Computed values

At the rigid-ion Morse (force field) level, tetragonal NiMgO2 in No. 141 (remark: not the ground state) shows a cell volume of 149.7 Å³, a number of atoms in the cell of 16 and a volume per atom of 9.357 Å³.
According to r2SCAN+rVV10, rhombohedral SbS24Cl3 in No. 160 has a cell volume V (hexagonal axes) of 2200 Å³ and a number of formula units Z of 3.
According to LAK, rhombohedral Sn2LiAs2 in No. 166 has a unit cell volume (hexagonal axes) of 390.9 Å³ and a number of formula units Z of 3.
At the rVV10 level, WMo3S4Te4 in P3m1 shows a cell volume V (12 atoms) of 267.0 Å³.
At the r2SCAN meta-GGA level, rhombohedral Cr2Ta3 in No. 166 shows a unit-cell volume (hexagonal axes) of 230.5 Å³, a number of atoms in the cell of 15 and a volume per atom of 15.37 Å³.
According to N12, tetragonal AgCaSi3 in No. 107 has a cell volume (Z = 2) of 177.0 Å³.
According to r2SCAN+rVV10, monoclinic NpFr3Cl6 in No. 12 has a unit cell volume of 790.0 Å³, a number of atoms in the cell of 20 and a volume per atom of 39.50 Å³.
At the PET-MAD-S 1.6 (machine-learned potential) level, orthorhombic GaCu3Pd4 in No. 69 shows a volume of the conventional unit cell of 429.9 Å³, a number of formula units Z of 4 and a volume per atom of 13.44 Å³.
According to MACE-MPA-0+D3(BJ) (machine-learned potential), rhombohedral AlBiO3 in No. 155 has a unit cell volume (hexagonal axes, Z = 6) of 367.1 Å³.
At the MACE-MPA-0 (machine-learned potential) level, cubic GaPtHfLi in No. 216 shows a unit cell volume (16 atoms) of 247.6 Å³ and a volume per atom of 15.47 Å³.
At the r2SCAN meta-GGA level, cubic cadmium orthosilicate in No. 227 shows a volume of the unit cell of 656.9 Å³, a number of formula units Z of 8 and a volume per atom of 11.73 Å³.
At the MACE-MPA-0 (machine-learned potential) level, monoclinic IrRuNa4O6 in No. 5 shows a unit cell volume of 283.4 Å³, a number of formula units Z of 2 and a volume per atom of 11.81 Å³.
At the r2SCAN meta-GGA level, tetragonal Ti2Zr2CdCa3O12 in No. 77 shows a unit cell volume (Z = 2) of 481.6 Å³ and a volume per atom of 12.04 Å³.
At the r2SCAN meta-GGA level, tetragonal titanium dioxide in No. 139 shows a cell volume of 284.6 Å³, a number of atoms in the cell of 24 and a volume per atom of 11.86 Å³.
According to r2SCAN+U, triclinic V7Nb7NiAsO32 in No. 1 has a unit cell volume (Z = 1) of 508.3 Å³ and a volume per atom of 10.59 Å³.
At the GGA-PBEsol level, orthorhombic Ta2ZrC2 in No. 71 shows a conventional cell volume of 136.8 Å³ and a number of atoms in the cell of 10.